First-principles data

| crystal | symmetry | case | functional | κL,c (300 K, BTE, HSE06) [W m-1 K-1] |
|---|---|---|---|---|
| AlVO4 | #2 | temperature: 300 | HSE06 hybrid DFT | 7.40 |
| Hf2TiO6 | #60 | temperature: 300 | HSE06 hybrid DFT | 5.06 |
| MgAl2SiAs4 | I-42m | temperature: 300 | HSE06 hybrid DFT | 36.10 |